tetragonal MoO2(101) on an Er(10-10) substrate / r2SCAN+rVV10 / interfacial work of separation: 4.99 J m⁻² / d_min (film–substrate): 2.13 Å
P63/mmc Ti2InN(0001) on F-43m AgI(111)B / r2SCAN+rVV10 (remark: this method failed a lab check: work of separation) / interfacial work of separation: 2.55 J m⁻²
hexagonal Co(0001) on a MoSi2(101) substrate / r2SCAN+rVV10 / interfacial work of separation: 4.16 J m⁻² / d_min (film–substrate): 2.18 Å / CPD: 0.0948 eV
BaSi2O5(100) on a Cu2CdSiSe4(010) substrate / r2SCAN+rVV10 / interfacial work of separation: 0.228 J m⁻² / d_min (film–substrate): 3.29 Å / potential step due to the interface dipole: -0.0182 eV
Cmc21 K2S3(010) on Fm-3m MgS(100) / r2SCAN+rVV10 / interfacial work of separation: 0.52 J m⁻² / d_min (film–substrate): 2.75 Å / potential step due to the interface dipole: -2.06 eV
GeSe(100) on a TeO2(100) substrate / r2SCAN+rVV10 / interfacial work of separation: 0.61 J m⁻² / d_min (film–substrate): 1.90 Å / potential step due to the interface dipole: 0.85 eV
NiAl(110) on an Au2O3(110) substrate / r2SCAN+rVV10 (remark: this method failed a lab check: work of separation) / interfacial work of separation: 5.16 J m⁻²
cubic HfO2(111) on a LaOS(110) substrate / r2SCAN+rVV10 / interfacial work of separation: 0.800 J m⁻² / d_min (film–substrate): 2.47 Å / potential step due to the interface dipole: 1.16 eV
R-3m Sr3P2O8(01-12) on Pnma CaTiO3(100) / r2SCAN+rVV10 / interfacial work of separation: 1.30 J m⁻² / d_min (film–substrate): 2.32 Å / potential step due to the interface dipole: -0.34 eV
RuO2(101) on a Zn(0001) substrate / r2SCAN+rVV10 / interfacial work of separation: 1.36 J m⁻² / d_min (film–substrate): 1.98 Å / CPD: 1.03 eV
FeNi(100) on a RuSb2(110) substrate / r2SCAN+rVV10 (remark: this method failed a lab check: work of separation) / interfacial work of separation: 2.76 J m⁻²
AlP(110) on a WSe2(0001) substrate / r2SCAN+rVV10 / interfacial work of separation: 0.24 J m⁻² / d_min (film–substrate): 3.43 Å / potential step due to the interface dipole: 0.06 eV
hexagonal NbN(10-10) on a Lu2O3(110) substrate / r2SCAN+rVV10 (remark: this method failed a lab check: work of separation) / interfacial work of separation: 1.42 J m⁻²
SrSe(100) on a PbTe(100) substrate, lattice match 2 / r2SCAN+rVV10 / interfacial work of separation: 0.405 J m⁻² / d_min (film–substrate): 3.06 Å / potential step due to the interface dipole: -0.575 eV
R-3 ZnPdF6(01-12) on R-3c LaAlO3(0001) / r2SCAN+rVV10 / interfacial work of separation: 1.66 J m⁻² / d_min (film–substrate): 1.76 Å / potential step due to the interface dipole: 2.63 eV
Ag(110) on a cubic GeTe(110) substrate, lattice match 4 / r2SCAN+rVV10 (remark: this method failed a lab check: work of separation) / interfacial work of separation: 1.28 J m⁻²